LaCoP in I41md, #109, on the lattice of LaRhP
functional: HSE
minimum optical phonon frequency ω_min at the Γ point (imaginary modes negative): 96.32 1/cm

SrO2 in Cmcm, +0.75% uniaxial strain along [001]
functional: G0W0+BSE
lowest direct exciton binding energy: 2.518 eV
real part of the complex refractive index at 589 nm with excitonic effects: 1.655

(10-10)-oriented MgNi surface in P63/mmc, #194, 8.6 Å film
functional: HSE
calculated band gap: 0.00 eV

MgAu3 in P63/mmc
functional: r²SCAN
average net Bader charge per Mg atom: 1.66 e
average net Bader charge per Au atom: -0.55 e

Fm-3m CeO2(110) on Fm-3m PrN(100)
functional: r2SCAN+rVV10
separation work: 1.73 J/m^2
shortest distance across the interface: 2.44 Å
dipole potential step across the interface: 0.165 eV

GdScAu2Ge2 in P3m1, #156
functional: r²SCAN
minimum gold–germanium bond distance d_min: 2.57 Å
minimum scandium–gold bond distance d_min: 2.86 Å
minimum gadolinium–germanium bond distance d_min: 2.97 Å

ZnIn2Se2S2 in P1, S vacancy, site 1a at 0.62 0.09 0.75, in the growth that favours it most
functional: r2SCAN+rVV10 with HSE06 band edges
charge-state +2 formation energy (E_F at the VB maximum): 0.30 eV
charge-state +1 formation energy (E_F at the VB maximum): 1.18 eV
charge-state 0 formation energy (E_F at the VB maximum): 1.39 eV
charge-state -1 formation energy (E_F at the VB maximum): 3.67 eV
charge-state -2 formation energy (E_F at the VB maximum): 5.94 eV

YNi3Cu2 in P6/mmm, Al substituting for Ni, 1 in 18
functional: PET-OMat-S (machine-learned potential)
substitution energy: -0.83 eV

CsPb2NpCl8 in P-1, #2
functional: r2SCAN+rVV10
net magnetization: 0.33 μ_B/atom

Hf5N4 in I4/m, #87
functional: r²SCAN
remark: metallic, and in good metals electrons carry most of the heat
B/G: 1.86
longitudinal wave speed c_L: 5.52 km/s
v_t: 3.09 km/s
v_m: 3.43 km/s
θ_Debye: 437 K
κ_L,min: 1.2 W m-1 K-1

KP in P212121, Si substituting for P (6-fold site), 1 in 16
functional: AM05
calculated energy separation between the highest filled and lowest empty states: 0.137 eV

Mg2GeO4 in Fd-3m, #227, +1.5% uniaxial strain along [001]
functional: r²SCAN
minimum optical phonon frequency ω_min at the Γ point (imaginary modes negative): 207.3 1/cm

Ca4Bi2O9 in P-3c1
functional: r²SCAN
ε_s: 11.1

KNa2TiCl6 in P1, #1
functional: r2SCAN+U+rVV10
minimum titanium–chlorine bond distance d_min: 2.43 Å
minimum sodium–chlorine bond distance d_min: 2.69 Å
minimum potassium–chlorine bond distance d_min: 2.96 Å

α-RbN3
functional: DD-r2SCANH with spin-orbit coupling
DD-r²SCANH E_g(min. direct) − E_g(fundamental): 0.00 eV

Cs2UO4 in I4/mmm, #139, Cs interstitial migration, ion charge: 1, path: the easiest that leads in all three directions
functional: r2SCAN on a learned potential's paths
3D migration barrier: 2.67 eV

weberite-type Ca2Sb2O7, Li_{Ca} defect, site 4a at 0 0 0, in the growth that favours it most
functional: r2SCAN with HSE06 band edges
remark: further charges may be stable
formation energy (E_F = E_g/2): 1.18 eV

SrGa2As2O7 in R32, #155
functional: r²SCAN
specific isochoric heat capacity c_v at T = 298 K: 0.468 kJ/(kg K)

monoclinic HfO2 in P21/c, In on Hf's site next to Mg on Hf's site
functional: HSE
net spin magnetic moment m_s at defect charge -1: 0 μB
net spin magnetic moment m_s at defect charge -3: 0 μB

Heusler Co2MnSi in Fm-3m
functional: r²SCAN
Raman shift Δν̃ of the most intense peak: 274 1/cm

Ag2SnSb2 in R-3m
functional: PET-OMat-S (machine-learned potential)
remark: doubtful: it relaxed to a cell whose proportions differ from the given one's by over 8%
minimum optical phonon frequency ω_min at the Γ point (imaginary modes negative): 42.85 1/cm

Mn2Ti3O8 in C2/m, #12
functional: r2SCAN+U
highest phonon frequency ω_max: 730 1/cm
highest LO phonon frequency at Γ: 722 1/cm
phonon band centre: 365 1/cm
equivalent Debye temperature for the first phonon frequency moment: 700 K
largest gap in the phonon spectrum: 0 1/cm
zero-point vibrational energy: 67.8 meV/atom

zincblende GaAs, Bi_{Ga} defect
functional: r2SCAN with HSE06 band edges
remark: further charges may be stable
FWHM at 300 K of the luminescence from hole capture by a centre of charge 0: 0.24 eV

V2Rh2Au in P4/mbm
functional: r²SCAN
Bader volume averaged over V sites: 9.8 Å3
Bader volume averaged over Rh sites: 17.1 Å3
Bader volume averaged over Au sites: 19.8 Å3